DFT results

Compound & Space group & System & Theory & Remark & Calculated band gap [eV] \\
\hline
tetragonal Pd$_{9}$CuAg$_{2}$ & P4/mmm, #123 & - & r²SCAN & - & 0.0 \\
monoclinic Na$_{2}$TbHoS$_{4}$ & P2/m, #10 & - & HSE06 & 4f levels left out & 3.2 \\
monoclinic K$_{3}$TmBi$_{2}$S$_{6}$ & C2/m, #12 & - & HSE06 & 4f levels left out & 2.8 \\
Zr4GaSi & I422 & at 1.5 GPa & HSE12 & - & 0.0 \\
orthorhombic SiAs$_{2}$ & Pnma, #62 & - & HSE06 & - & 1.8 \\
orthorhombic ScCuIn & Pmma, #51 & - & r²SCAN & - & 0.0 \\
Li2Mg2TlGaO6 & C2 & +1.5% biaxial strain in the (001) plane & HSE06 & - & 3.0 \\
rhombohedral Y$_{8}$GeSe$_{3}$S$_{3}$ & R$\bar{3}$m, #166 & - & HSE06 & - & 0.0 \\
trigonal AlAsO$_{4}$ & P3$_{1}$21, #152 & (0001)-plane biaxial strain: -0.75% & PBEsol & - & 4.1 \\
orthorhombic C$_{7}$H$_{9}$NO$_{3}$ & P2$_{1}$2$_{1}$2$_{1}$, #19 & - & HSE06 & - & 4.0 \\
Mg3(BO3)2 & Pnnm & - & HSE06 & - & 7.3 \\
ZnNiO(AsO4) & Pnma & - & HSE06 & - & 1.9 \\